First-principles data

When Cs16Ag8Bi7IrBr48 (space group I4/m) is calculated with HSEsol, the magnetic moment is 0.00 μB per formula unit.
We ran DFT (PBEsol) on Ru5Ga3 intermetallic (space group Cmmm) (remark: another spin order may be lower) and found that its magnetic moment is 1.96 μB per formula unit.
When Cr4PtPd2Ni3 (space group P4mm) is calculated with BLYP (remark: not the ground state; doubtful), the magnetic moment is 1.93 μB per formula unit.
When TiNi12In2Ga13 intermetallic (space group F-43m) is calculated with r2SCAN+rVV10, the magnetic moment is 0.00 μB per formula unit.
We ran rSCAN on CeRu2Si2 (cerium ruthenium silicide) (space group I4/mmm) and found that its magnetic moment is 0.49 μB per formula unit.
We ran r2SCAN meta-GGA on GaTiO3 (gallium titanium oxide) (space group P-31m) and found that its magnetic moment is 0.00 μB per formula unit.
We ran r2SCAN meta-GGA on LiTa3Os4 (space group R-3m) and found that its magnetic moment is 0.00 μB per formula unit.
We ran r2SCAN meta-GGA on Tm3Bi13O24 (space group P1) (remark: 4f moments left out) and found that its magnetic moment is 0.00 μB per formula unit.